Simulation summary

1. rhombohedral Mg2B in R-3m, rhombohedral: r²SCAN interband part of Im ε(ω) at a photon energy of 0.5 eV 141, interband part of Im ε(ω) at a photon energy of 0.75 eV 65, interband part of Im ε(ω) at a photon energy of 1 eV 33, interband part of Im ε(ω) at a photon energy of 1.25 eV 25, interband part of Im ε(ω) at a photon energy of 1.5 eV 19, interband part of Im ε(ω) at a photon energy of 2 eV 20
2. trigonal NiVTe in P-3m1, trigonal: r2SCAN+rVV10 Te 5p orbital occupancy per atom 4.4, tellurium 5p band centre (filled states only, Fermi level at zero) -4.31 eV
3. tetragonal diniobium nitride in P4_2/mnm, tetragonal: PBEsol+DMFT largest paramagnetic-state d-shell local moment at long times 0.041 μ_B, instantaneous d-shell moment (maximum over sites) 1.680 μ_B, quasiparticle mass renormalization 1.109
4. Ni3OF5 in P2/m: HSE computed minimum direct energy gap 2.82 eV
5. tetragonal TbFeB in P4/nmm, tetragonal: r2SCAN+DMFT at 600 K with a fixed double counting (remark: 4f levels left out) visible light transmittance of a 10 nm metal film (DMFT) 25 %, computed paramagnetic-state gap in the dynamical mean-field theory calculation of optical properties 0.0 eV, ratio of DMFT to DFT optical spectral weight up to 0.5 eV 84 %, α(5000 nm) from DMFT 33.9 per μm, DMFT-calculated reflectivity R at λ = 5000 nm 89 %, solar-weighted absorptance of a smooth, flat surface from dynamical mean-field theory 45.7 %
6. monoclinic Tb2RuGe2 in C2/m, monoclinic: r²SCAN unscreened plasma energy of the conduction electrons 2.02 eV, lowest bare plasma energy over all polarisations 1.72 eV, lowest plasmon frequency 16.38 eV, absorptance averaged over the solar spectrum in the opaque limit 52 %, luminous transmittance of a 10 nm thick film 31 %, spectral extent of optical hyperbolicity 0.00 eV
7. K2CdBr2F2 in I4/mmm: HSE computed energy band gap 4.70 eV
8. Fm-3m VN(100) on F-43m AlSb(100): r2SCAN+rVV10 (remark: this method failed a lab check: work of separation) interfacial work of separation 0.961 J/m2
9. KAuS5 in Ibam: r²SCAN average electron effective mass 1.00 m₀
10. Be3Mn4Si3O12S in P-43n: HSE06+D3 (remark: D3 may have made this false) stiffness matrix element C33 178 GPa, stiffness matrix element C44 55.4 GPa, stiffness matrix element C66 55.4 GPa
11. Al0.625Ga0.375As0.4375Sb0.5625/In0.5625Ga0.4375As heterostructure, pseudomorphic on InP(001): HSE06 + spin-orbit coupling CBO (In0.5625Ga0.4375As relative to Al0.625Ga0.375As0.4375Sb0.5625) -1.083 eV, VBO (Al0.625Ga0.375As0.4375Sb0.5625 relative to In0.5625Ga0.4375As) 0.197 eV, computed bandgap of Al0.625Ga0.375As0.4375Sb0.5625 1.487 eV, computed bandgap of In0.5625Ga0.4375As 0.601 eV
12. tetragonal CsAuBr3 perovskite, under biaxial strain of -1.6% in the (001) plane: GGA-PBEsol (remark: doubtful: the gap is so narrow that the bands may be inverted) hole effective mass (harmonic mean over directions) 0.101 m₀
13. Pnma Sb2S3(100) covered by P6_422 TaSi2(10-10): r2SCAN+rVV10 with HSE06 band edges (remark: this method failed a lab check: a barrier's change between two metals on one substrate) Schottky barrier to the conduction band 0.89 eV, Schottky barrier to the valence band 0.90 eV
14. monoclinic CuGa2Te3I in Cm, monoclinic: r2SCAN+rVV10 shifted to the HSE06 gap computed onset–gap separation (E_onset − E_gap) 0.37 eV, energy at which direct absorption first reaches 10 per micrometre 2.53 eV, absorption coefficient at 589 nm from direct transitions 5.9 per μm, photovoltaic efficiency limit of a 0.5 μm film from direct optical transitions 23.2 %
15. monoclinic CuSc2(P2O7)2 in P2_1/c, monoclinic: r2SCAN+U volume 13.8 A^3/atom
16. CaCo3V4O12 in P1: r2SCAN+U ρ 5.11 g/cc, formation energy with respect to competing phases 57 meV atom⁻¹